We ran rVV10 on C$_2$H$_7$N$_3$O$_2$ [No. 2] and found that its unit cell volume is 218.0 Å³, its number of atoms in the cell is 28 and its volume per atom is 7.787 Å³. We ran DFT-PBEsol on AuYSrS$_3$ [No. 63] and found that its cell volume is 526.6 Å³ and its number of atoms in the cell is 24. When indium(III) bromide [No. 12] is calculated with DFT-PBEsol, the cell volume is 522.4 Å³ and the number of formula units Z is 4. When Pd$_2$SrAs$_2$ [No. 129] is calculated with PET-OMat-S (machine-learned potential), the cell volume is 204.8 Å³ and the number of formula units Z is 2.